DFT results

TiCoIrAl (space group #47) by DFT (LDA) => density of states within about 0.2 eV of the Fermi level 0.750 states/eV per atom, mean Fermi velocity 2.939 10⁵ m/s, spin polarisation near the Fermi level 2.59 %, largest spin moment on one atom 0.443 μB
WRu3N4 (space group P3m1), on the lattice of WMo3N4 by DFT (PBEsol) => density of states within about 0.2 eV of the Fermi level 0.650 states/eV per atom
BaYAlS4 (space group #11) by r2SCAN+rVV10 (remark: has imaginary modes; without LO-TO splitting) => highest zone-center phonon 503 cm-1
PdNi8CuSn2 (space group #156) by HISS => density of states within about 0.4 eV of the Fermi level 0.530 states/eV per atom
La2Ni3Si5 (space group #72) by DFT (r2SCAN) => states at the Fermi level per eV per atom of its element (La 5d) 0.28, states at the Fermi level per eV per atom of its element (La 4f) 0.074, states at the Fermi level per eV per atom of its element (Ni 3d) 0.33, states at the Fermi level per eV per atom of its element (Si 3p) 0.19
(0001)-oriented Sc8Hf3TaN12 surface (space group #194) by DFT (r2SCAN) => surface energy 2.9 J/m2
NaLiGe4O9 (space group #29) by DFT (r2SCAN) => hole mass (along b) 1.7 m_e, hole mass (along c) 3.3 m_e, hole mass (along a) 7.5 m_e
BeZnSi2P4 (space group #82), nickel incorporated on the zinc sublattice (Ni_Zn) by r2SCAN with HSE06 band edges => emission width at 300 K (hole capture at charge -1) 0.21 eV